{"compound": "orthorhombic barium magnesium tetrafluoride (BaMgF₄)", "space_group": "Cmc2₁", "method": "revPBE+D3", "stiffness matrix element C33 [GPa]": 91.1, "stiffness matrix element C44 [GPa]": 18.1, "stiffness matrix element C66 [GPa]": 28.6}
{"compound": "tetragonal Sc₄BiSb₃S₄", "space_group": "I4mm", "method": "DFT-PBEsol", "DOS within ~0.4 eV of E_F [states/eV per atom]": 0.414, "G_H [GPa]": 39.13, "VRH-averaged elastic modulus E [GPa]": 97.42, "stiffness matrix element C11 [GPa]": 155.7, "stiffness matrix element C12 [GPa]": 44.38, "stiffness matrix element C13 [GPa]": 19.60}
{"compound": "rhombohedral Ca₂IrZn", "space_group": "R3m", "method": "r2SCAN+rVV10", "plasma frequency ω_p [eV]": 4.09, "rms electron group velocity at E_F [×10⁵ m/s]": 5.14, "resistivity–mean free path product (ρλ) [×10⁻¹⁶ Ω m²]": 16.4, "minimum plasma frequency [eV]": 3.90, "Drude plasma energy (maximum over directions) [eV]": 4.43, "resistivity × MFP along the best axis [×10⁻¹⁶ Ω m²]": 13.8}
{"compound": "monoclinic PdGeS₃", "space_group": "C2/m", "system": "antisite Ge on the Pd sublattice", "method": "r2SCAN+rVV10 with HSE06 band edges", "remark": "further charges may be stable", "FWHM at 300 K of the luminescence from electron capture by a centre of charge +1 [eV]": 0.23}
{"compound": "tetragonal ordered Cd₀.₅Zn₀.₅S", "space_group": "I-42d", "system": "hole transport", "method": "r2SCAN+SOC", "300 K Seebeck coefficient when doped to 1e+18 carriers per cubic centimeter [μV K⁻¹]": 584, "300 K Seebeck coefficient when doped to 1e+19 carriers per cubic centimeter [μV K⁻¹]": 388, "300 K Seebeck coefficient when doped to 1e+20 carriers per cubic centimeter [μV K⁻¹]": 207, "300 K Seebeck coefficient when doped to 1e+21 carriers per cubic centimeter [μV K⁻¹]": 69}
{"compound": "double perovskite lead manganese tungstate", "space_group": "Pnma", "method": "r2SCAN+U", "average volume per atom [Å3/atom]": 13.8}
{"compound": "P-6m2 TaN(10-10)/P4/nmm LaCuOS(001)", "method": "r2SCAN+rVV10 with HSE06 band edges", "remark": "this method failed a lab check: a barrier's change between two metals on one substrate", "electron barrier height [eV]": 2.37, "hole barrier height [eV]": 0.48}
{"compound": "rhombohedral ordered In₀.₆Ga₀.₄As₀.₈Sb₀.₂", "space_group": "R3m", "method": "rVV10", "average volume per atom [Å3/atom]": 29.1}
{"compound": "orthorhombic Ra(H₂S)(SH)₂", "space_group": "Pmc2₁", "method": "r2SCAN+rVV10", "V_zz at the Ra nucleus [×10²¹ V/m²]": 15.4, "EFG asymmetry (Ra)": 0.81}
{"compound": "monoclinic NbMn₂P₁₂", "space_group": "C2/c", "method": "DFT (r2SCAN)", "energy separation to the next valence band of the same spin [eV]": 0.00}
{"compound": "cubic ordered Ga₀.₂₅Al₀.₇₅N", "space_group": "P-43m", "system": "N-site vacancy", "method": "DD-RSH-CAM", "(3+/2+) CTL above the VBM [eV]": 1.12, "(3+/2+) CTL below the CBM [eV]": 4.37, "(2+/+) CTL above the VBM [eV]": 1.38, "(2+/+) CTL below the CBM [eV]": 4.11, "(+/0) CTL above the VBM [eV]": 4.52, "(+/0) CTL below the CBM [eV]": 0.97}
{"compound": "wurtzite MgTe", "space_group": "P63mc", "system": "at 300 K", "method": "r2SCAN+rVV10", "phonon thermal conductivity along the a axis [W/m-K]": 13, "b-axis lattice thermal conductivity [W/m-K]": 13, "κ_L,c [W/m-K]": 15}
{"compound": "Ba4As2S", "space_group": "I-42d", "method": "r2SCAN+rVV10", "G [GPa]": 20.7, "elastic modulus (E) [GPa]": 51.9, "Poisson ratio (ν)": 0.25, "mass density [g/cm3]": 5.14, "bulk modulus under hydrostatic loading [GPa]": 34.6, "universal anisotropy index (5G_V/G_R + K_V/K_R − 6)": 0.37}
{"compound": "trigonal ordered Hf₀.₈Ti₀.₂SeTe", "space_group": "P3m1", "method": "r2SCAN+rVV10", "average volume per atom [Å3/atom]": 27.3}
{"compound": "rhombohedral chromium aluminium carbide (Cr₂AlC)", "space_group": "R3m", "method": "DFT (r2SCAN)", "average frequency weighted by the Cr partial VDOS [cm-1]": 274, "average frequency weighted by the Al partial VDOS [cm-1]": 277, "average frequency weighted by the C partial VDOS [cm-1]": 606}
{"compound": "orthorhombic MnPt₂Ni₅", "space_group": "Cmmm", "method": "DFT (LDA)", "magnetic moment per atom [Bohr magnetons per atom]": 0.80}
{"compound": "orthorhombic AgScHfS₄", "space_group": "Imma", "method": "HSE06+SOC", "intrinsic electrical conductivity divided by the relaxation time at 900 K [×10¹⁸ per Ω m s]": 0.00036}
{"compound": "MnSeTe", "system": "sheet, two layers, parallel, Se over Mn", "method": "HSE03", "remark": "doubtful", "vacuum work function [eV]": 4.89}
{"compound": "rhombohedral Zr₂Co₃Ir", "space_group": "R-3m", "method": "DFT (r2SCAN)", "remark": "metallic, and in good metals electrons carry most of the heat", "bulk/shear modulus ratio": 2.36, "longitudinal wave speed c_L [km/s]": 5.17, "S-wave velocity V_S [km/s]": 2.69, "average elastic wave velocity v_m [km/s]": 3.01, "T_D [K]": 364, "lower limit of lattice thermal conductivity [W/m-K]": 0.97}
{"compound": "PtCuGa", "space_group": "P3m1", "method": "DFT (r2SCAN)", "remark": "metallic, and in good metals electrons carry most of the heat", "bulk/shear modulus ratio": 3.50, "longitudinal wave speed c_L [km/s]": 3.80, "S-wave velocity V_S [km/s]": 1.73, "average elastic wave velocity v_m [km/s]": 1.95, "T_D [K]": 242, "lower limit of lattice thermal conductivity [W/m-K]": 0.70}
{"compound": "rhombohedral CoPtSi₄", "space_group": "R-3m", "method": "DFT (r2SCAN)", "imaginary part of the interband dielectric function at 3 eV": 11, "imaginary part of the interband dielectric function at 5 eV": 14}
{"compound": "rhombohedral Rb₆PbCl₈", "space_group": "R-3", "method": "r2SCAN+rVV10", "energy spacing of the two uppermost valence bands [eV]": 0.41}
{"compound": "monoclinic ordered Rb₀.₅Li₀.₅F", "space_group": "C2/c", "method": "DFT (r2SCAN)", "remark": "without LO-TO splitting", "highest-frequency Γ mode without LO–TO splitting [cm-1]": 621}
{"compound": "P2₁/c Ag₂SiS₃(001) on a Fm-3m K₂PtCl₆(100) substrate", "method": "r2SCAN+rVV10", "ideal work of separation [J/m^2]": 0.34, "shortest interatomic distance across the interface [Å]": 2.79, "interface dipole potential [eV]": 1.40}
{"compound": "monoclinic AgAlSeSO₈", "space_group": "Cm", "method": "hybrid DFT (HSE06)", "computed bandgap energy [eV]": 4.52}
{"compound": "orthorhombic C₁₅H₆CuN₇S", "space_group": "Pmn2₁", "method": "r2SCAN+rVV10", "effective mass of electrons [m0]": 3.80}
{"compound": "Cs2KSb2Cl9", "space_group": "P-3m1", "method": "r2SCAN+rVV10", "ΔE_hull [meV per atom]": 22, "cohesive energy per atom [eV/atom]": 3.09, "mass density [g/cm3]": 3.27, "formation energy with SOC [eV/atom]": -1.665}
{"compound": "hexagonal La₂YCu₆", "space_group": "P6/mmm", "method": "DFT (r2SCAN)", "bulk modulus K [GPa]": 76}
{"compound": "monoclinic AmAt₂·2H₂O", "space_group": "C2/c", "method": "r2SCAN shifted to the HSE06 gap", "principal refractive index at 589 nm (axis inclined 8° to c)": 2.15, "refractive index along the b axis at 589 nm": 2.20, "RI at 589 nm (almost normal to the bc plane)": 2.23}
{"compound": "chalcopyrite magnesium silicon arsenide", "system": "(1 0 3) slab", "method": "r2SCAN+rVV10", "surface energy [J/m^2]": 0.97}
{"compound": "hexagonal LaCo", "space_group": "P6₃/mmc", "method": "DFT-PBEsol", "local orbital moment on the most magnetic species [μ_B]": 0.028}
{"compound": "monoclinic AuTcBr₆", "space_group": "C2/m", "method": "r2SCAN+rVV10", "magnetic moment per atom [Bohr magnetons per atom]": 0.00}